| Compound | Space group | Case | Functional | Result |
|---|---|---|---|---|
| Na2LiAg3Cl6 | C2/m | - | HSE06 | computed minimum direct energy gap 4.25 eV; bandgap calculated with spin–orbit coupling (SOC) 4.04 eV |
| C18H16MnN5O4 | #2 | - | r²SCAN with spin–orbit coupling | m_orb(Mn) for M ∥ [−0.93 1 −0.13] -0.019 Bohr magnetons |
| C19H15OP | P-1 | - | r²SCAN+rVV10 | conduction-band effective mass at 11° to the b direction 4.8 mₑ; m_e* at 11° from a 14 mₑ |
| NbRh3(100)/PtSe2(0001) | - | - | r²SCAN+rVV10 | W_sep 2.05 J m-2; shortest distance across the interface 2.36 Å; work function difference (film minus the substrate) -0.03 eV |
| GaAuNi | #63 | - | r2SCAN | bulk modulus B 137 GPa |
| BiGa | #129 | - | r²SCAN+rVV10 | interband imaginary permittivity ε″ at 0.5 eV 19; interband imaginary permittivity ε″ at 0.75 eV 26; interband imaginary permittivity ε″ at 1 eV 33; interband imaginary permittivity ε″ at 1.25 eV 53; interband imaginary permittivity ε″ at 1.5 eV 30; interband imaginary permittivity ε″ at 2 eV 27 |
| AlAg2Mn2S6(010) slab | #12 | film thickness 10.1 Å | r2SCAN | magnetic moment 0.64 μ_B/atom |
| CuKSe | #194 | - | r2SCAN | density of states effective mass for electrons 0.16 mₑ; electron effective density of states (Nc) at 300 K 1.6e+18 per cm³; energy separation to the next conduction band 0.82 eV; m_h* 0.50 mₑ; density of states effective mass of holes 1.5 mₑ; N_v at 300 K 4.4e+19 per cm³ |
| Pb3Ge5 | #25 | at the lattice parameters of Sn3Ge5 | OFR2 | density of states N(E) averaged over approximately E_F ± 0.2 eV 0.137 states/eV per atom |
| AgCuS | Pnma | - | r2SCAN | root mean square displacement (RMSD) of Ag along the crystallographic a axis at 298 K 0.145 Å; r.m.s. amplitude of vibration of silver parallel to the b axis at 298 K 0.197 Å; rms thermal displacement of Ag atoms parallel to c at 298 K 0.226 Å; root mean square displacement (RMSD) of Cu along the crystallographic a axis at 298 K 0.158 Å; r.m.s. amplitude of vibration of copper parallel to the b axis at 298 K 0.125 Å; rms thermal displacement of Cu atoms parallel to c at 298 K 0.152 Å |
| Ru12Sc2P7 | #174 | - | r2SCAN | reflectance at a wavelength of 450 nm 52 %; reflectance at a wavelength of 550 nm 54 %; reflectance at a wavelength of 633 nm 54 %; reflectance at a wavelength of 650 nm 54 % |
| PbNb5 | #65 | biaxial ε_∥ = -1%, (010) plane | PBEsol | atomic volume 18.2 Å^3/atom |